Simulation summary

| formula | space group | theory | result |
|---|---|---|---|
| KNiSe | P63/mmc | DFT-PBEsol | conventional cell volume 136.0 Å³; number of formula units Z 2 |
| Ni3Au | R-3m, no. 166 | SevenNet-l3i5 (machine-learned potential) | volume of the conventional unit cell (hexagonal axes, 12 atoms) 157.9 Å³ |
| β-UO3 | P21, no. 4 | DFT-HSE06 | volume of the conventional unit cell (Z = 10) 618.4 Å³ |
| cubic Rb2S | - | DFT-PBEsol | conventional cell volume (12 atoms) 446.7 Å³; volume per atom 37.23 Å³ |
| YbMgTl2 | Fm-3m, no. 225 | DFT-r2SCAN | cell volume 402.7 Å³; number of atoms in the cell 16 |
| GaMoO3 | R-3, no. 148 | DFT-HSE06 | volume of the conventional unit cell (hexagonal axes) 315.3 Å³; number of atoms in the cell 30; volume per atom 10.51 Å³ |
| Ca2WSeO8 | I-4, no. 82 | PET-OMAD-S (machine-learned potential) | cell volume V (24 atoms) 301.2 Å³ |
| PbCoC2O6 | R-3m, no. 166 | SevenNet-l3i5 (machine-learned potential) | unit-cell volume (hexagonal axes) 362.9 Å³; number of formula units Z 3 |
| CsRbCd2SbAs | Imm2 | DFT-PBEsol | unit-cell volume (24 atoms) 774.2 Å³; volume per atom 32.26 Å³ |
| B2 MgLi | Pm-3m, no. 221 | DFT (LDA) | unit cell volume 37.69 Å³; number of atoms in the cell 2; volume per atom 18.85 Å³ |
| rhombohedral PbZrO3 | R3m | DFT-PBEsol | unit-cell volume (hexagonal axes, Z = 3) 217.8 Å³ |
| Cs2TlWCl6 | Fm-3m, no. 225 | r²SCAN+U+rVV10 | volume of the unit cell (Z = 4) 1287 Å³ |
| Sc5As4Te | Immm, no. 71 | r²SCAN+rVV10 | unit cell volume (Z = 2) 425.0 Å³ |
| MnFe2O3 | Cmmm, no. 65 | PBE+U | volume of the unit cell (24 atoms) 262.3 Å³; volume per atom 10.93 Å³ |
| Pt | I4/mmm | DFT-r2SCAN | cell volume (2 atoms) 30.94 Å³ |
| BiGaTe2 | R-3m, no. 166 | HSE06+D3 | unit-cell volume (hexagonal axes) 347.2 Å³; number of formula units Z 3; volume per atom 28.93 Å³ |